According to r²SCAN+rVV10, KLiTe (space group No. 129) has a volume of the unit cell (Z = 2) of 176.6 Å³.

At the LDA level, cubic tantalum(IV) carbide shows a volume of the unit cell of 85.98 Å³ and a number of atoms in the cell of 8.

At the PBE level, In3SbP2 (space group No. 119) shows a volume of the unit cell (12 atoms) of 355.6 Å³.

According to r²SCAN+rVV10, Ag3NpBr8 (space group No. 166) has a volume of the unit cell (hexagonal axes) of 1043 Å³, a number of atoms in the cell of 36 and a volume per atom of 28.98 Å³.

According to PET-OMat-S (machine-learned potential), CoNiC2 (space group No. 6) has a volume of the unit cell of 32.38 Å³, a number of atoms in the cell of 4 and a volume per atom of 8.095 Å³.

According to r²SCAN+U, CoFe3V2(PO4)6 (space group No. 1) has a volume of the unit cell of 425.2 Å³ and a number of atoms in the cell of 36.

According to r²SCAN+D3(BJ), SrCaAl (space group No. 129) has a volume of the unit cell (Z = 2) of 211.5 Å³.

According to PBEsol, Ti2V4Co5Ir (space group No. 44) has a volume of the unit cell of 297.7 Å³ and a number of formula units Z of 2.

According to r²SCAN+D3(BJ)-ATM, ScPt2Ga (space group No. 194) has a volume of the unit cell (Z = 2) of 135.3 Å³ and a volume per atom of 16.92 Å³.

At the PBEsol level, Al5P3Sb2 (space group No. 160) shows a volume of the unit cell (hexagonal axes, 30 atoms) of 710.1 Å³.

At the PBE level, Nb3W2Si3 (space group No. 193) shows a volume of the unit cell of 250.6 Å³ and a number of atoms in the cell of 16.

According to GFN1-xTB (tight binding), Bi2Se (space group No. 164) has a volume of the unit cell (9 atoms) of 259.0 Å³.